Computed values

GGA-PBEsol gives NpP (neptunium phosphide) (space group P6₃/mmc) an incompressibility of 87 GPa. r2SCAN+U gives BaNpTcO₆ (barium neptunium technetium oxide) (space group P312) a distance to the convex hull of 104 meV per atom and a mass per unit volume of 6.37 g/cm^3. HSE06+SOC gives holes in ordered Cd₀.₅Zn₀.₅Se (space group Pmn2₁) a Seebeck coefficient α for a doping density of 1e+18/cm³ at 600 K of 567 uV/K, a Seebeck coefficient α for a doping density of 1e+19/cm³ at 600 K of 372 uV/K, a Seebeck coefficient α for a doping density of 1e+20/cm³ at 600 K of 197 uV/K and a Seebeck coefficient α for a doping density of 1e+21/cm³ at 600 K of 77 uV/K. r2SCAN meta-GGA gives Ca₃In₂Ge (calcium indium germanide) (space group Cmmm) a volume of 26.7 Å³ per atom. GGA-PBEsol gives Sc₃GaAl₄N₈ (scandium gallium aluminum nitride) (space group Cm) (+2% biaxial strain in (010), no Poisson relaxation) a ΔE vs. the undeformed cell of 10.51 meV per atom and an avg. in-plane stress (+ = tension) of 7.119 GPa. GGA-PBEsol gives A15 Cr3Pt (space group Pm-3n) (at 3 GPa) (remark: without LO-TO splitting) a highest phonon wavenumber at q = 0 (without LO–TO splitting) of 262 cm-1. r2SCAN+U predicts that Ag₂Mn₃P₄O₁₄ (space group P1̄) has a Néel transition temperature of 9.9 K, a MFA critical temperature T_c of 15 K, a Curie–Weiss temperature of -5.2 K, a width of the magnon spectrum of 2.2 meV, a maximum magnon velocity v_max of 0.61 km/s and a slowest magnon speed of 0.17 km/s. MS1 predicts that BaPd2P2 (space group I4/mmm) has a calculated band gap of 0.00 eV. DD-RSH-CAM predicts that C₄H₄O₂ (space group P2₁) ((001) in-plane biaxial strain of +3%) has a calculated direct gap E_g,dir of 7.609 eV. HSE06 hybrid DFT gives Sn₃TiS₇Se (space group R3m) (+2% strain applied along the [0001] axis) a volume of 23.4 Å³ per atom. r2SCAN shifted to the HSE06 gap gives Sn₂Cs₂Ge₂O₇ (space group P3̄m1) a photon energy at which the direct absorption coefficient reaches 1 μm⁻¹ of 4.12 eV, a calculated energy difference ΔE (absorption onset minus band gap) of 0.43 eV, a photon energy at which the direct absorption coefficient reaches 10 μm⁻¹ of 4.17 eV, an α_dir(589 nm) of 0.00 per μm and a limiting efficiency of a 0.5-micrometre-thick solar cell based on the direct absorption spectrum of 0.0 %. r2SCAN meta-GGA predicts that the Ba-In-Sn compound Ba₆InSn₂ (space group Immm) has a total spin moment (SOC included) of 2.26 μB per formula unit. r2SCAN meta-GGA gives L12 CrPt3 (space group Pm-3m) a modulus of rigidity of 90.1 GPa, an elastic modulus of 240 GPa, a Poisson's ratio of 0.33, a mass per unit volume of 17.8 g/cm^3, a bulk modulus of 237 GPa and a Ranganathan–Ostoja-Starzewski anisotropy index of 0.18. r2SCAN meta-GGA gives Y₄Rh₉Ge₅ (yttrium rhodium germanide) (space group R3̄m) an average Y Bader charge of 1.74 e, an average Rh Bader charge of -0.83 e and an average Ge Bader charge of 0.10 e. r2SCAN meta-GGA predicts that Lu₂MoO₆ (lutetium molybdenum oxide) (space group I4̄2m) has a distance to the convex hull of 63 meV per atom, an E_coh of 6.58 eV/atom and a mass per unit volume of 7.42 g/cm^3. r2SCAN+U gives a (010) slab of Y₂V₂O₇ (yttrium vanadium oxide) (space group P1̄) (O-terminated, with YO beneath) a γ_surf of 1.02 J/m2. r2SCAN meta-GGA gives Zr4AgAuN2 (space group Amm2) an imaginary part of the interband dielectric function at 3 eV of 11 and an imaginary part of the interband dielectric function at 5 eV of 8.7. rVV10 gives a (010) slab of PuNiC₂ (plutonium nickel carbide) (space group Amm2) (6.8 Å thin film) a calculated band gap of 0.00 eV. r2SCAN meta-GGA predicts that RuTl₂Cl₂F₄ (space group P1̄) has a principal component of the electric field gradient at the thallium site of 2.04 ×10²¹ V/m², a (V_xx − V_yy)/V_zz at the Tl site of 0.26, a principal component of the electric field gradient at the ruthenium site of 17.4 ×10²¹ V/m², a (V_xx − V_yy)/V_zz at the Ru site of 0.12, a modulus of the ruthenium nuclear quadrupole coupling e²Qq/h of 193 MHz and a highest Ru NQR frequency of 57.9 MHz. SOGGA predicts that ScAlTa₂O₈ (scandium aluminum tantalum oxide) (space group Cmmm) (remark: doubtful: it includes the strain energy of another functional's geometry) has a formation energy per atom of -3.03 eV/atom. r2SCAN meta-GGA gives the La-Ag-Al compound La₂Ag₂Al (space group C2/m) an E_coh of 3.76 eV/atom and a mass per unit volume of 6.60 g/cm^3. r2SCAN meta-GGA predicts that K₂NpTa₃O₁₂ (potassium neptunium tantalum oxide) (space group R3̄m) has a density of states effective mass for electrons of 39 m_e, an electron effective density of states (Nc) at 300 K of 6.1e+21 cm^-3, a spacing of the two lowest CBs of 0.55 eV, a hole effective mass of 2.8 m_e, a hole DOS effective mass of 5.2 m_e and a VB effective density of states at 300 K of 3e+20 cm^-3. r2SCAN+rVV10 with HSE06 band edges gives P-43m Cu3NbSe4(110) on P-4m2 InGaSb2(100) [zincblende (110)] a valence-band offset (Cu₃NbSe₄ minus InGaSb₂) of -1.09 eV and a conduction-band offset (Cu₃NbSe₄ minus InGaSb₂) of 0.942 eV. In the lab, Li2O (Fm-3m) shows a band gap of 8.0 eV (single crystal). DFT-LDA gives Li₂O (lithium oxide) (space group Fm3̄m) a calculated band gap of 4.92 eV. When Ca10Si3O24S3F2 (fluorellestadite, P63/m) is measured, the density is 3.08 g/cm³. r2SCAN meta-GGA gives Ca₁₀Si₃O₂₄S₃F₂ (space group P6̄) a distance to the convex hull of 11 meV per atom, an E_coh of 5.69 eV/atom and a mass per unit volume of 3.14 g/cm^3. r2SCAN meta-GGA predicts that ScCuCaTe₂Se (space group Cmcm) has an electron band mass of 0.65 m_e. HSE06 hybrid DFT predicts that TiNbN₂ (titanium niobium nitride) (space group P4/mmm) ((001) in-plane biaxial strain of +0.8%) has a volume of 10.1 Å³ per atom. r2SCAN meta-GGA gives SrY2Si2S8 (space group Cc) a formation energy per atom of -1.69 eV/atom. r2SCAN+SOC gives Ta₅MoN₆ (tantalum molybdenum nitride) (space group P6̄) a formation energy per atom of -1.15 eV/atom. r2SCAN+U+rVV10 predicts that β-TiBr₃ has a ⟨V_Bader⟩(Ti) of 9.9 Å^3 and a ⟨V_Bader⟩(Br) of 35.2 Å^3. r2SCAN meta-GGA predicts that half-Heusler SnPtTi has a temperature derivative of the energy gap at 300 K of -0.20 meV/K, a ΔE_g(ZPR) of -32 meV, an E_g(300 K) − E_g(static lattice) of -73 meV, a change in band gap from 0 to 300 K of -41 meV and a directionally averaged high-frequency permittivity of 18.20. GGA-PBEsol predicts that AgNaKRbF₆ (space group F4̄3m) has an electronic DOS in a window of about ±0.2 eV centered on the Fermi energy of 0.899 states/eV per atom.